Calculated properties

Crystal  Space group  Theory  Result
SrLa2YSe4  P2/m  r2SCAN+rVV10  elastic constant (C11) 119 GPa; elastic constant (C12) 35.4 GPa; elastic constant (C13) 55.0 GPa; elastic constant (C22) 118 GPa; elastic constant (C23) 56.3 GPa; elastic constant (C33) 99.4 GPa
Hf2Ni2AlSb  I-42d  DFT-r2SCAN  elastic constant (C11) 268 GPa; elastic constant (C12) 77.7 GPa; elastic constant (C13) 75.4 GPa; elastic constant (C33) 262 GPa; elastic constant (C44) 83.0 GPa; elastic constant (C66) 83.0 GPa